Computed values

At the HSE06+D3 level, PbSc2Te4 (space group R-3m) shows a theoretical E_gap of 0.77 eV.

According to r2SCAN+rVV10, As22Sb39Te39 glass (remark: a learned potential made the glass; this method failed its lab check; its conductivities tend to be low) has an Allen–Feldman (AF) thermal conductivity at T = 300 K of 0.158 W m⁻¹ K⁻¹ and a thermal diffusivity (300 K) of 0.128 mm²/s.

According to r2SCAN+SOC, MoCoB (space group Pnma) (remark: The undoped crystal's own electrons and holes change the coefficient by 10 μV/K or more up to 10²¹ per cm³ at 300 K, up to 10²¹ at 600 K and up to 10²¹ at 900 K, and the second set's often at heavier doping and lower temperature too. Those values hang on the overlap, and on giving electrons and holes the same relaxation time. r2SCAN can close a real gap. HSE06 gives these bands no gap) has an a-axis electrical conductivity per relaxation time σ/τ of the undoped material at 300 K of 54 ×10¹⁸ per Ω m s, an a-axis electrical conductivity per relaxation time σ/τ of the undoped material at 600 K of 69 ×10¹⁸ per Ω m s, an a-axis electrical conductivity per relaxation time σ/τ of the undoped material at 900 K of 82 ×10¹⁸ per Ω m s, an undoped electrical conductivity over relaxation time along the b axis at 300 K of 100 ×10¹⁸ per Ω m s, an undoped electrical conductivity over relaxation time along the b axis at 600 K of 110 ×10¹⁸ per Ω m s and an undoped electrical conductivity over relaxation time along the b axis at 900 K of 120 ×10¹⁸ per Ω m s.

According to r2SCAN, Ca3In4Sn (space group Cmcm) has a 44 component of the elastic stiffness tensor in Voigt notation of 24.8 GPa, a 55 component of the elastic stiffness tensor in Voigt notation of 25.4 GPa and a 66 component of the elastic stiffness tensor in Voigt notation of 18.6 GPa.

At the HSE06 level, Cs2AgAlF6 (space group Fm-3m) shows a theoretical E_gap of 5.72 eV.

At the r2SCAN+rVV10 level, NiPd3Te8 (space group C2/m) shows an Im ε_inter at ħω = 3 eV of 6.9 and an Im ε_inter at ħω = 5 eV of 3.8.

At the r2SCAN level, MgZrMn4 (space group F-43m) shows an Im ε_inter at ħω = 3 eV of 13 and an Im ε_inter at ħω = 5 eV of 6.8.

At the r2SCAN level, TiTaNb2C4 (space group P2/m) shows a ΔH_f of -0.77 eV/atom.

According to r2SCAN+rVV10, Al2S2ICl (space group Cm) has an energy separation between the two highest valence bands of 1.08 eV.

According to r2SCAN with HSE06 band edges, the Mo2S3/AlGaN2(000-1) interface (remark: this method failed its lab check) has an n-type barrier height of 2.81 eV and a p-type barrier height of 1.37 eV.

At the r2SCAN+rVV10 level, Si0.68B0.22Al0.1O1.84 glass (remark: a learned potential made the glass) shows a mass density (ρ) of 2.224 g/cm^3, a Young's modulus of 64.290 GPa, a ⟨CN_cation⟩ of 3.807, an average bond length of 1.589 angstrom and a formation energy of -2.882 eV/atom.

According to r2SCAN+rVV10, a LaNbO4(22-1)/YCuS2(001) stack has a work of separation (WoS) of 0.62 J/m², a minimum interfacial distance of 1.96 angstrom and an interface dipole barrier of -0.36 eV.

According to HSE06, Ag2InF6 (space group P21/c) has a theoretical E_gap of 0.00 eV.

At the r2SCAN+rVV10 level, zinc-blende manganese monotelluride shows an electron DOS effective mass of 1.3 m₀, an effective density of states in the conduction band at 300 K of 3.7e+19 per cm³, an energy distance to the next-lowest conduction band with the same spin orientation of 0.29 eV, an effective mass of holes of 3.7 m₀, a density-of-states mass m_d* for holes of 9.2 m₀ and an effective density of states in the valence band at 300 K of 7e+20 per cm³. Experimentally, MnTe (hexagonal, P63/mmc) has a hole mass of 0.47 m_e (5e+19 carriers per cm³, 77 to 240 K, p-type, from thermopower).

According to r2SCAN+rVV10, Cs2VTeSe2 (space group C2/m) has a ΔH_f of -1.17 eV/atom.

According to HSE06+SOC, valence-band holes in Cs3ReO5 (space group Cmcm) (remark: The holes are so heavy that they may hop rather than move in bands, which the calculation assumes) has a Seebeck coefficient S at T = 300 K and doping concentration 1e+18 cm⁻³ of 806 μV/K, a Seebeck coefficient S at T = 300 K and doping concentration 1e+19 cm⁻³ of 608 μV/K, a Seebeck coefficient S at T = 300 K and doping concentration 1e+20 cm⁻³ of 409 μV/K and a Seebeck coefficient S at T = 300 K and doping concentration 1e+21 cm⁻³ of 207 μV/K.

According to r2SCAN+rVV10, the (010) surface plane of PbYBiZrO6 (space group P-1) has a surface energy of 0.17 J/m².

According to HSE06+D3(BJ), InGaSe3 (space group P2_1/m) has a theoretical E_gap of 1.22 eV.

At the r2SCAN level, hexagonal FeInO3 shows an asymptotic Curie temperature of -1140 K.

At the r2SCAN level, Y2NbCo2 (space group Immm) shows an average volume per atom of 19.5 Å³ per atom.

According to r2SCAN+rVV10, K3H2Br3 (space group C2/m) has an electron effective mass m* of 0.67 m₀.

According to r2SCAN, CuAlTe2 (space group I-42d) (-0.75% uniaxial strain along [001]) has a hole effective mass m_h* harmonically averaged over directions of 0.317 m₀, an E(ε) − E(0) of 0.235 meV per atom and a uniaxial tensile stress (negative in compression) of -0.186 GPa.

At the r2SCAN level, CaPd8Al4 (space group I4/mmm) shows a 4d orbital population per Pd atom (occupied states) of 9.4, a Pd 4d-band center vs. E_F (occupied states) of -3.16 eV, a 3p orbital population per Al atom (occupied states) of 2.2 and an Al 3p-band center vs. E_F (occupied states) of -3.81 eV.

At the r2SCAN+SOC level, Rb2Zn(N3)4 (space group Pca2_1) shows a valence-band spin splitting of 0.00 meV and a spin-orbit-induced spin splitting in the conduction band of 0.00 meV.